Computed values

| crystal | symmetry | functional | result |
|---|---|---|---|
| tetragonal Be2Cd3S4Te | I-4m2 | DFT (PBEsol) | volume of the unit cell (20 atoms) 431.6 Å³ |
| trigonal Al2Cr2S5 | P-3m1 | r2SCAN meta-GGA | unit cell volume (9 atoms) 175.8 Å³ |
| Hf2GeSiO8 | I-4 | DFT (PBEsol) | conventional cell volume 239.5 Å³; number of formula units Z 2 |
| face-centered cubic palladium | - | DFT-LDA | cell volume (4 atoms) 56.33 Å³ |